When orthorhombic NdRu2O5 in Pnma is calculated with DFT (r2SCAN), the heat of formation is -1.91 eV/atom. We ran r2SCAN0 on rock-salt lanthanum monosulfide in Fm-3m and found that its heat of formation is -2.52 eV/atom. In experiments on LaS (Fm-3m), the formation enthalpy is -109 kcal/mol, or -2.36 eV/atom (298 K). When tetragonal NbPd6Te in P4/mmm is calculated with DFT (r2SCAN), the heat of formation is -0.33 eV/atom. When Ba3Sc2O7 in I4/mmm is calculated with DFT (r2SCAN), the heat of formation is -3.02 eV/atom. We ran DFT (LDA) on cubic MgCo6GaC2 in Fm-3m (remark: doubtful: it includes the strain energy of another functional's geometry) and found that its heat of formation is -0.18 eV/atom. When monoclinic Rb2Cd2OSe2 in C2/m is calculated with DFT (PBEsol), the heat of formation is -1.00 eV/atom. When SrMg5Ga2 in Immm is calculated with PET-OMAD-S (machine-learned potential), the heat of formation is -0.21 eV/atom. We ran r2SCAN+D3 on Si2ON2 in Cmc21 and found that its heat of formation is -1.87 eV/atom. When it is measured, the formation enthalpy is -925 kJ/mol (sinoite, 298.15 K). When tetragonal Y2Pd3ZnSi4 in P-4m2 is calculated with DFT (r2SCAN), the heat of formation is -0.83 eV/atom. We ran DFT (PBEsol) on tetragonal Zr4GaSi in I422 and found that its heat of formation is -0.68 eV/atom. We ran DFT (r2SCAN) on Ca3InGa2 in P4/mmm and found that its heat of formation is -0.51 eV/atom. When orthorhombic ZnScRhO4 in Imma is calculated with DFT (r2SCAN), the heat of formation is -2.18 eV/atom. We ran OFR2 on orthorhombic erbium monosilicide in Cmcm and found that its heat of formation is -0.86 eV/atom. When tetragonal Ti5Co3 in P4/mmm is calculated with DFT (r2SCAN), the heat of formation is -0.30 eV/atom. We ran r2SCAN-L on tetragonal CuAgSb in P4/nmm (remark: doubtful: it includes the strain energy of another functional's geometry) and found that its heat of formation is 0.12 eV/atom. We ran DFT (PBEsol) on tetragonal Be5Se2Te3 in I-4m2 and found that its heat of formation is -0.50 eV/atom.